1T-silicon ditelluride
functional: r2SCAN+D4
sliding energy barrier: 1.74 meV/Å^2
interlayer slip barrier (harder-to-shear interface if there are two): 1.74 meV/Å^2